PET-MAD-S 1.6 (machine-learned potential) predicts that AlGa5As2Sb4 in C2, #5 has a G_Hill of 32.98 GPa, an E_Hill of 82.21 GPa, a Poisson's ratio from the Hill-averaged bulk and shear moduli of 0.246, an estimated Vickers hardness (empirical correlation) of 4.980 GPa, an aggregate compressional wave velocity V_P of 4.328 km/s and a transverse sound velocity v_t of the polycrystalline aggregate of 2.511 km/s.
DFT (r2SCAN) predicts that Tl2NiF6 in P-3m1, #164 (constrained to the PdTl2F6 lattice) has a G_Hill of 6.18 GPa, an E_Hill of 16.70 GPa, a single-crystal elastic constant C11 of 36.20 GPa, a single-crystal elastic constant C12 of 20.63 GPa and a single-crystal elastic constant C13 of 7.44 GPa.
SevenNet-0 (machine-learned potential) predicts that Ru4FeZr in F-43m, #216 has a G_Hill of 11.85 GPa, an E_Hill of 34.93 GPa, a single-crystal elastic constant C11 of 242.1 GPa, a single-crystal elastic constant C12 of 212.8 GPa, a single-crystal elastic constant C44 of 10.29 GPa and a Poisson's ratio from the Hill-averaged bulk and shear moduli of 0.474.
DFT (PBEsol) gives CuAuK2Te2 in P-6m2, #187 a G_Hill of 16.04 GPa, an E_Hill of 41.25 GPa, a single-crystal elastic constant C11 of 87.54 GPa, a single-crystal elastic constant C12 of 50.66 GPa, a single-crystal elastic constant C13 of 11.08 GPa and a single-crystal elastic constant C33 of 29.84 GPa.
MACE-MPA-0 (machine-learned potential) gives Tl2LaAcSe4 in P2/m, #10 a G_Hill of 17.70 GPa, an E_Hill of 45.17 GPa, a Poisson's ratio from the Hill-averaged bulk and shear moduli of 0.276, an aggregate compressional wave velocity V_P of 2.938 km/s, a transverse sound velocity v_t of the polycrystalline aggregate of 1.634 km/s and an elastic-constant Debye temperature T_D of 167.0 K.
PET-OMat-S (machine-learned potential) predicts that Ni2Cu2PdSc in Imm2, #44 has a G_Hill of 64.83 GPa, an E_Hill of 169.7 GPa, an ω_max(Γ) of the simulation cell of 353.4 cm-1, a mixing energy relative to ScPdNi4 and ScPdCu4 in the F-43m structure of -12.99 meV atom⁻¹, a Poisson's ratio from the Hill-averaged bulk and shear moduli of 0.309 and an aggregate compressional wave velocity V_P of 5.335 km/s.
SevenNet-l3i5 (machine-learned potential) predicts that CoScC2 in Amm2, #38 has a G_Hill of 64.84 GPa, an E_Hill of 170.2 GPa, a Poisson's ratio from the Hill-averaged bulk and shear moduli of 0.313, an aggregate compressional wave velocity V_P of 6.903 km/s, a transverse sound velocity v_t of the polycrystalline aggregate of 3.604 km/s and an elastic-constant Debye temperature T_D of 545.9 K.
PET-OMat-S (machine-learned potential) predicts that RhRbSe2 in R-3m, #166 has a G_Hill of 26.62 GPa, an E_Hill of 67.73 GPa, a single-crystal elastic constant C11 of 104.8 GPa, a single-crystal elastic constant C12 of 28.22 GPa, a single-crystal elastic constant C13 of 30.40 GPa and a single-crystal elastic constant C33 of 66.66 GPa.
PET-MAD-S 1.6 (machine-learned potential) gives Ga2Mg4AsPN8 in Pm, #6 a G_Hill of 87.15 GPa, an E_Hill of 220.4 GPa, an ω_max(Γ) of the simulation cell of 900.6 cm-1, a mixing energy relative to Mg2GaPN4 and Mg2GaAsN4 in the Pmn21 structure of 4.215 meV atom⁻¹, a Poisson's ratio from the Hill-averaged bulk and shear moduli of 0.265 and an aggregate compressional wave velocity V_P of 8.106 km/s.
MACE-MPA-0 (machine-learned potential) gives Pd4MoTi in C2/m, #12 a G_Hill of 73.57 GPa, an E_Hill of 194.4 GPa, a Poisson's ratio from the Hill-averaged bulk and shear moduli of 0.322, an aggregate compressional wave velocity V_P of 5.211 km/s, a transverse sound velocity v_t of the polycrystalline aggregate of 2.673 km/s and an elastic-constant Debye temperature T_D of 359.0 K.
PET-OMat-S (machine-learned potential) gives ZnNi2Sc3 in P4/mmm, #123 a G_Hill of 40.29 GPa, an E_Hill of 105.4 GPa, a single-crystal elastic constant C11 of 137.9 GPa, a single-crystal elastic constant C12 of 70.72 GPa, a single-crystal elastic constant C13 of 71.79 GPa and a single-crystal elastic constant C33 of 120.1 GPa.
PET-MAD-S 1.6 (machine-learned potential) predicts that Hg2Cd2MgSe5 in C2, #5 has a G_Hill of 14.55 GPa, an E_Hill of 39.57 GPa, an ω_max(Γ) of the simulation cell of 294.2 cm-1, an energy relative to the I-4m2 ordering of 3.130 meV atom⁻¹, a Poisson's ratio from the Hill-averaged bulk and shear moduli of 0.360 and an aggregate compressional wave velocity V_P of 3.313 km/s.
SevenNet-l3i5 (machine-learned potential) gives WSe3O12 in R-3, #148 a G_Hill of 106.1 GPa, an E_Hill of 238.5 GPa, an ω_max(Γ) of the simulation cell of 870.5 cm-1, a mixing energy relative to WO3 and SeO3 in the R-3c structure of 14.69 meV atom⁻¹, a Poisson's ratio from the Hill-averaged bulk and shear moduli of 0.124 and an aggregate compressional wave velocity V_P of 6.426 km/s.
DFT (PBEsol) gives CdInPTe in R3m a G_Hill of 20.54 GPa, an E_Hill of 54.37 GPa, a single-crystal elastic constant C11 of 81.89 GPa, a single-crystal elastic constant C12 of 35.44 GPa, a single-crystal elastic constant C13 of 32.91 GPa and a single-crystal elastic constant C33 of 96.47 GPa.
DFT (PBEsol) predicts that Cd4RbP2As in P4/mmm, #123 has a G_Hill of 12.69 GPa, an E_Hill of 33.47 GPa, a single-crystal elastic constant C11 of 81.61 GPa, a single-crystal elastic constant C12 of 15.23 GPa and a single-crystal elastic constant C13 of 14.25 GPa.
DFT (r2SCAN) gives La2Pt5Si2 in P4/mmm (on the lattice of Y2Pt5Si2) a G_Hill of 55.47 GPa, an E_Hill of 152.9 GPa, a single-crystal elastic constant C11 of 266.1 GPa, a single-crystal elastic constant C12 of 163.3 GPa, a single-crystal elastic constant C13 of 184.3 GPa and a single-crystal elastic constant C33 of 295.5 GPa.